At the hybrid DFT (HSE06) level, the (N<sub>i</sub>–N<sub>i</sub>) defect complex in 4H-carborundum shows a metastable trap level E<sub>t</sub> − E<sub>v</sub> (1+/0) of 1.23 eV, a metastable trap depth E<sub>c</sub> − E<sub>t</sub> (1+/0) of 1.91 eV, a metastable trap level E<sub>t</sub> − E<sub>v</sub> (1−/2−) of 2.18 eV and a metastable trap depth E<sub>c</sub> − E<sub>t</sub> (1−/2−) of 0.96 eV.
According to hybrid DFT (HSE06), the (O<sub>P</sub>–S<sub>P</sub>) defect complex in zinc-blende indium monophosphide (remark: the host may rearrange around O_P–S_P(0)) has a metastable trap level E<sub>t</sub> − E<sub>v</sub> (1+/0) of 0.85 eV and a metastable trap depth E<sub>c</sub> − E<sub>t</sub> (1+/0) of 0.51 eV.
According to hybrid DFT (HSE06), the (Al<sub>Zr</sub>–La<sub>Hf</sub>) defect complex in hafnium zirconate in #7 (ordered alloy) has a metastable trap level E<sub>t</sub> − E<sub>v</sub> (1−/2−) of 1.21 eV and a metastable trap depth E<sub>c</sub> − E<sub>t</sub> (1−/2−) of 4.37 eV.
According to DFT (r2SCAN), the (Al<sub>Si</sub>–O<sub>N</sub>) defect complex in β-trisilicon tetranitride has a metastable trap level E<sub>t</sub> − E<sub>v</sub> (0/1−) of 4.58 eV.
According to DFT (r2SCAN), the (Mg<sub>Zr</sub>–Sr<sub>Zr</sub>) defect complex in monoclinic zirconium(IV) oxide in #14 has a metastable trap level E<sub>t</sub> − E<sub>v</sub> (3−/4−) of 1.47 eV.
At the DFT (r2SCAN) level, H<sub>i</sub> in α-quartz silicon(IV) oxide shows a metastable trap level E<sub>t</sub> − E<sub>v</sub> (1+/0) of 4.54 eV and a metastable trap level E<sub>t</sub> − E<sub>v</sub> (0/1−) of 3.87 eV.
At the DFT (r2SCAN) level, the (Li<sub>Zn</sub>–V<sub>Ga</sub>) defect complex in monoclinic indium gallium zinc oxide in #10 (ordered alloy) (remark: Li_Zn–v_Ga(-3) can rearrange into a lower defect; Li_Zn–v_Ga can rearrange into a lower defect) shows a metastable trap level E<sub>t</sub> − E<sub>v</sub> (2−/3−) of 0.97 eV.
At the DFT (r2SCAN) level, the (V<sub>O</sub>–V<sub>O</sub>) defect complex in wurtzite zinc monoxide shows a metastable trap level E<sub>t</sub> − E<sub>v</sub> (3+/2+) of -0.51 eV, a metastable trap level E<sub>t</sub> − E<sub>v</sub> (2+/1+) of 1.10 eV and a metastable trap level E<sub>t</sub> − E<sub>v</sub> (1+/0) of 0.58 eV.
At the DFT (r2SCAN) level, the (Ti<sub>Hf</sub>–V<sub>Hf</sub>) defect complex in tetragonal hafnium(IV) silicate in #141 (remark: Ti_Hf–v_Hf(-4) may not be converged) shows a metastable trap level E<sub>t</sub> − E<sub>v</sub> (3−/4−) of 1.21 eV.
According to hybrid DFT (HSE06), Ge on Al's site next to Hf on Al's site in α-Al2O3 in R-3c has a metastable trap level E<sub>t</sub> − E<sub>v</sub> (2+/1+) of 5.22 eV, a metastable trap depth E<sub>c</sub> − E<sub>t</sub> (2+/1+) of 2.89 eV, a metastable trap level E<sub>t</sub> − E<sub>v</sub> (1+/0) of 4.19 eV and a metastable trap depth E<sub>c</sub> − E<sub>t</sub> (1+/0) of 3.92 eV.
According to DFT (r2SCAN), the (N<sub>O</sub>–Si<sub>Sc</sub>) defect complex in C-type scandium sesquioxide has a metastable trap level E<sub>t</sub> − E<sub>v</sub> (0/1−) of 4.51 eV and a metastable trap level E<sub>t</sub> − E<sub>v</sub> (1−/2−) of 4.35 eV.
At the PBE0 level, the (N<sub>O</sub>–Sn<sub>Hf</sub>) defect complex in baddeleyite-type hafnium(IV) oxide shows a metastable trap level E<sub>t</sub> − E<sub>v</sub> (1+/0) of 2.14 eV and a metastable trap level E<sub>t</sub> − E<sub>v</sub> (0/1−) of 2.07 eV.